First-principles data

Task: estimate the r2SCAN+U result for the magnesium iron fluoride Mg2FeF6 [P42/mnm, tetragonal].
Answer: conventional cell volume (Z = 2) 203.6 Å³

Q: What does PBEsol give for Zr2Ta3Cr intermetallic [R-3m, rhombohedral]?
A: The volume of the conventional unit cell (hexagonal axes) is 330.9 Å³ and the number of atoms in the cell is 18.

Q: What does PBEsol+D3 give for cubic zinc thioindate?
A: The unit cell volume is 1152 Å³ and the number of atoms in the cell is 56.

Task: estimate the PBEsol result for CdBiS2Br [C2/m].
Answer: unit cell volume (Z = 4) 485.4 Å³ and volume per atom 24.27 Å³

Task: estimate the SevenNet-0 (machine-learned potential) result for Ge3As4 [P63/m].
Answer: volume of the conventional unit cell (Z = 2) 367.7 Å³

Q: What does MACE-MPA-0 (machine-learned potential) give for Ta4ScLuY2O16 [C2, monoclinic]?
A: The cell volume is 583.7 Å³ and the number of formula units Z is 2.

Q: What does EAM (force field) give for TiPd intermetallic [P4/nmm, tetragonal]?
A: The unit cell volume (Z = 2) is 66.74 Å³ and the volume per atom is 16.69 Å³.

Task: estimate the vdW-DF2 result for Ca4Rb3CsAs2Sb2 [I4mm, tetragonal].
Answer: unit cell volume 974.4 Å³ and number of formula units Z 2

Task: estimate the rev-vdW-DF2 result for TeCl [C2/m].
Answer: unit cell volume 470.6 Å³ and number of atoms in the cell 16

Task: estimate the r2SCAN result for AcSBr [P4/nmm].
Answer: conventional cell volume (Z = 2) 192.9 Å³

Task: estimate the PBEsol result for Ga2NP [R-3m].
Answer: unit-cell volume (hexagonal axes) 154.0 Å³ and number of formula units Z 3

Q: What does HSE06 give for the sodium zirconium oxide NaZrO3 [C2/m, monoclinic]?
A: The unit cell volume is 265.9 Å³, the number of atoms in the cell is 20 and the volume per atom is 13.30 Å³.

Q: What does PET-OMat-S (machine-learned potential) give for GaInNSb [P3m1, trigonal]?
A: The conventional cell volume (4 atoms) is 89.62 Å³.

Task: estimate the PBE+D3(BJ) result for zirconium trisulphide [P21/m, monoclinic].
Answer: unit cell volume (Z = 2) 161.9 Å³

Task: estimate the r2SCAN result for Ag2BaSiS4 [I222, orthorhombic].
Answer: conventional cell volume (Z = 2) 370.9 Å³

Task: estimate the r2SCAN+rVV10 result for AuTeBr7 [P-1, triclinic].
Answer: cell volume V (18 atoms) 601.6 Å³ and volume per atom 33.42 Å³

Task: estimate the PET-OMAD-S (machine-learned potential) result for the calcium aluminum germanide CaAl2Ge2 [P-3m1, trigonal].
Answer: unit cell volume (5 atoms) 105.7 Å³

Task: estimate the PET-MAD-S 1.6+D3(BJ) (machine-learned potential) result for BiSbSeTe2 [R3m].
Answer: volume of the conventional unit cell (hexagonal axes, Z = 3) 476.0 Å³

Task: estimate the r2SCAN+rVV10 result for K3HTeO5 [P1].
Answer: unit-cell volume 161.9 Å³ and number of atoms in the cell 10

Task: estimate the r2SCAN+SOC result for the titanium telluride Ti5Te [Cmmm, orthorhombic].
Answer: cell volume V (Z = 2) 212.2 Å³ and volume per atom 17.69 Å³

Q: What does PBE+U give for the calcium chromium oxide CaCr7O12 [Im-3, cubic]?
A: The unit cell volume (Z = 2) is 417.2 Å³ and the volume per atom is 10.43 Å³.

Q: What does PBE give for the lead tin selenide PbSn2Se3 [P-3m1, trigonal]?
A: The unit-cell volume is 171.1 Å³, the number of atoms in the cell is 6 and the volume per atom is 28.51 Å³.

Q: What does PBE give for Ta4OsFe2Ir intermetallic [R-3m, rhombohedral]?
A: The cell volume V (hexagonal axes, Z = 3) is 374.4 Å³ and the volume per atom is 15.60 Å³.

Task: estimate the HSE06 result for the hafnium arsenide Hf3As4 [I-43d, cubic].
Answer: unit cell volume 531.3 Å³ and number of atoms in the cell 28

Q: What does AM05 give for the zinc gallium nitride Zn3GaN [Pm-3m, cubic]?
A: The volume of the conventional unit cell is 69.68 Å³, the number of atoms in the cell is 5 and the volume per atom is 13.94 Å³.

Task: estimate the PET-OMat-S (machine-learned potential) result for Nb4AsP3 [C2].
Answer: cell volume 265.6 Å³ and number of formula units Z 2

Q: What does PET-OMat-S (machine-learned potential) give for the cadmium zinc sulfide CdZnS2 [P3m1, trigonal]?
A: The volume of the conventional unit cell is 92.43 Å³ and the number of atoms in the cell is 4.

Task: estimate the WC result for Sr6Ca3La5 intermetallic [Pm, monoclinic].
Answer: volume of the unit cell 579.3 Å³ and number of formula units Z 1

Q: What does r2SCAN+rVV10 give for the scandium cobalt nickel arsenide ScCoNi3As4 [Pmm2, orthorhombic]?
A: The unit cell volume (72 atoms) is 1076 Å³ and the volume per atom is 14.94 Å³.

Task: estimate the PET-OMat-S (machine-learned potential) result for NaTiS2 [P-3m1].
Answer: unit cell volume 74.14 Å³ and number of atoms in the cell 4

Task: estimate the vdW-DF2 result for the barium vanadium oxide BaV6O11 [P63/mmc, hexagonal].
Answer: cell volume V (Z = 2) 413.6 Å³

Task: estimate the HSE06 result for the titanium gallium oxide Ti6Ga2O [Fm-3m, cubic].
Answer: cell volume (36 atoms) 526.5 Å³